Simulation summary

formula, space group, theory, conventional cell volume (Z = 4) [Å³]
CuAlSeS, I2₁2₁2₁, r2SCAN, 317.9